Calculated properties

1. La2ZnSnS5 (Cmc2_1): r2SCAN spontaneous polarization P_s 29.4 μC/cm2, upper-bound estimate of the polarization reversal barrier E_b 57.8 meV/atom, polar well depth ΔE per atom (upper bound) 55.6 meV/atom, ideal polarisation reversal field (upper limit) 35.8 MV/cm, E_nonpolar − E_polar 55.6 meV/atom
2. CaAgZn3 (I4mm): r2SCAN real part of the dielectric constant at a wavelength of 633 nm -20, ε_2 at 633 nm 11
3. Gd2O3 (R-3c): r²SCAN and HSE06 maximum polar LO phonon wavenumber 595 1/cm
4. Gd2RuOsP2O2 (P-4m2): r2SCAN imaginary dielectric function ε_2 (interband only) at 3 eV 7.9, imaginary dielectric function ε_2 (interband only) at 5 eV 3.7
5. ScYO3 (R-3): PBEsol formation enthalpy -3.63 eV atom⁻¹
6. ScTiAuGa (P4mm): OFR2 V/N 17.1 Å³ per atom
7. Ta2O5-ZnO-TiO2-GeO2 glass (25.7 mol% ZnO, 23 mol% TiO2 and 16.2 mol% GeO2, balance Ta2O5): r²SCAN+rVV10 (remark: a learned potential made the glass) ρ 6.55 g/cm3
8. Mg2TaN3 (C2/c), -1.5% uniaxial strain along [010]: mBEEF calculated min. direct gap 2.695 eV
9. MgRuIrO6 (P-31c): r2SCAN net magnetization 0.13 T, P(E_F) 86 %
10. NiSbAsO6 (P-31c): r²SCAN+U in-plane electron effective mass m*_ab 0.29 m0, electron effective mass along c 0.38 m0
11. ordered Ba0.5Sr0.5AgP (P-3m1), absolute temperature 600 K: r²SCAN+rVV10 phonon thermal conductivity in the a direction inside one 100 nm grain 1.7 W/(m·K), lattice thermal conductivity along the b axis within a single 100 nm grain 1.7 W/(m·K), lattice thermal conductivity along the c axis within a single 100 nm grain 1.1 W/(m·K)
12. Al3P2As (P3m1): GFN1-xTB (tight binding) lowest zone-center optical phonon frequency (negative if imaginary) 60.25 1/cm